monoclinic In2O7Si2 (C2/m, No. 12) was studied in PET-OMat-S+D3(BJ) (machine-learned potential), where its cell volume equals 268.7 Å³ and its number of formula units Z equals 2.

Within r2SCAN, orthorhombic HgS3SeZn3 (Pmm2, No. 25) is found to have a volume of the conventional unit cell of 174.4 Å³ and a number of formula units Z of 1.

orthorhombic Ba2O9SrTi3 (Amm2, No. 38) was studied in PBEsol, where its conventional cell volume (Z = 2) equals 371.6 Å³.

Within r2SCAN+D3(BJ), tetragonal C6H8FNO2 (P41, No. 76) (remark: doubtful: the cell isn't fully relaxed) is found to have a conventional cell volume of 584.4 Å³, a number of formula units Z of 4 and a volume per atom of 8.117 Å³.

Within r2SCAN, orthorhombic B5CTa4 (Cmcm, No. 63) is found to have a unit cell volume (Z = 4) of 398.4 Å³.

Within optPBE-vdW, tetragonal Al3MoRh2 (P4/mmm, No. 123) is found to have a unit cell volume (Z = 1) of 85.20 Å³.

tetragonal CdCs2O4Pb (I-4, No. 82) was studied in r2SCAN, where its volume of the conventional unit cell equals 349.3 Å³, its number of formula units Z equals 2 and its volume per atom equals 21.83 Å³.

cubic AlIrLiTa (F-43m, No. 216) was studied in SCAN, where its unit-cell volume equals 225.2 Å³ and its number of formula units Z equals 4.